Calculated properties

Na2Tl3RuO6 (space group C2/m, No. 12)
functional: DFT-r2SCAN
formation energy: -1.08 eV/atom

Co5Ir (space group Pmmn, No. 59)
functional: r2SCAN with spin–orbit coupling
magnetic anisotropy constant: 1.43 MJ/m³
magnetic anisotropy energy: 0.12 meV per magnetic atom
magnetic anisotropy field: 2.1 T
magnetic hardness parameter: 0.77
bound on the energy product: 604 kJ/m³
spin magnetisation: 1.74 T

SmNi2Sb2 (space group P4/nmm, No. 129)
functional: r2SCAN+rVV10
density: 8.83 g/cm³
energy above competing phases: 20 meV/atom
states at Fermi level: 0.39 per eV per atom

La2PdCuAs2O2 (space group P-4m2)
functional: DFT-r2SCAN
wavelength (dip in reflectance): 740 nm
reflectance (dip in reflectance): 12 %

LaPtGa3 (space group I4mm)
functional: PET-OMAD-S (machine-learned potential)
lowest optical phonon at the zone centre (negative if imaginary): 60.38 cm⁻¹

CsAg (space group Pm-3m), (321) surface
functional: DFT-r2SCAN
surface ionization energy: 2.01 eV

Ti6ON(2-1-14) slab (space group P-31c, No. 163)
functional: DFT-r2SCAN
surface energy: 2.32 J/m2

YNiSi2(131) slab (space group Cmcm, No. 63), outermost layer Ni, subsurface Si
functional: DFT-r2SCAN
work function: 4.04 eV

beta-WSi2, -1% uniaxial strain along [1-100]
functional: DFT-PBEsol
lowest optical phonon at the zone centre (negative if imaginary): 155.0 cm⁻¹

Li2IrSb (space group F-43m, No. 216)
functional: SevenNet-0 (machine-learned potential)
remark: without LO-TO splitting
highest zone-center phonon frequency: 344 cm-1

PdAu (space group Pmma, No. 51)
functional: DFT-r2SCAN
mean Bader basin volume (Pd): 15.1 Å³
mean Bader basin volume (Au): 17.4 Å³

C6H4BrClO (space group P21/c)
functional: r2SCAN+rVV10 shifted to the HSE06 gap
onset of direct absorption at 1 per μm: 4.48 eV
theoretical onset above band gap: 0.00 eV
onset of direct absorption at 10 per μm: 4.71 eV
direct absorption at 589 nm: 0.00 per μm
efficiency of an ideal solar cell 0.5 μm thick by direct absorption: 0.0 %

Y3CuSiSe7 (space group P6_3, No. 173)
functional: DFT-r2SCAN
remark: signs depend on the cell's orientation
piezoelectric stress coefficient (e14): -0.08 C/m²
piezoelectric stress coefficient (e15): -0.31 C/m²
piezoelectric stress coefficient (e31): -0.39 C/m²
piezoelectric stress coefficient (e33): 1.57 C/m²

La4Ni6Pt2SiGe7 (space group I-42m, No. 121)
functional: SevenNet-0 (machine-learned potential)
shear modulus (Hill average): 28.58 GPa
Young's modulus (Hill average): 79.29 GPa
elastic constant C11: 142.4 GPa
elastic constant C12: 95.07 GPa
elastic constant C13: 104.8 GPa
elastic constant C33: 171.2 GPa

tetragonal Ga2AsP(100) [zincblende (110)] grown on cubic La2O3(110)
functional: r2SCAN+rVV10
work of separation: 1.55 J/m²
shortest distance across: 1.88 Å
interface dipole: 3.07 eV

Na2Al(CO3)(PO4) (space group P2_1/m, No. 11)
functional: DFT-r2SCAN
electron mass (at 9° from the normal to the bc plane): 0.53 m_e
electron mass (at 9° from c): 0.60 m_e
electron mass (along b): 0.65 m_e